{"formula": "monoclinic intermetallic ScRhZn11", "sg": "C2/m, No. 12", "xc": "DFT-r2SCAN", "remark": "metallic, and in good metals electrons carry most of the heat", "K/G": 2.18, "longitudinal speed of sound [km s⁻¹]": 4.77, "v_t [km s⁻¹]": 2.54, "Debye-averaged speed of sound [km s⁻¹]": 2.84, "Θ_D [K]": 345, "minimum lattice contribution to the thermal conductivity [W/m-K]": 0.91}
{"formula": "tetragonal intermetallic CoNi6Zn", "sg": "P4/mmm, No. 123", "xc": "DFT-r2SCAN", "remark": "metallic, and in good metals electrons carry most of the heat", "K/G": 2.15, "longitudinal speed of sound [km s⁻¹]": 6.00, "v_t [km s⁻¹]": 3.22, "Debye-averaged speed of sound [km s⁻¹]": 3.59, "Θ_D [K]": 484, "minimum lattice contribution to the thermal conductivity [W/m-K]": 1.4}
{"formula": "hexagonal intermetallic Ca3Ga2Al3", "sg": "P6_3/mmc, No. 194", "xc": "DFT-r2SCAN", "remark": "metallic, and in good metals electrons carry most of the heat", "K/G": 1.53, "longitudinal speed of sound [km s⁻¹]": 5.61, "v_t [km s⁻¹]": 3.32, "Debye-averaged speed of sound [km s⁻¹]": 3.68, "Θ_D [K]": 387, "minimum lattice contribution to the thermal conductivity [W/m-K]": 0.85}
{"formula": "tetragonal intermetallic Ca2Pt4AgGa3", "sg": "P-4m2, No. 115", "xc": "DFT-r2SCAN", "remark": "metallic, and in good metals electrons carry most of the heat", "K/G": 3.95, "longitudinal speed of sound [km s⁻¹]": 3.88, "v_t [km s⁻¹]": 1.69, "Debye-averaged speed of sound [km s⁻¹]": 1.90, "Θ_D [K]": 213, "minimum lattice contribution to the thermal conductivity [W/m-K]": 0.57}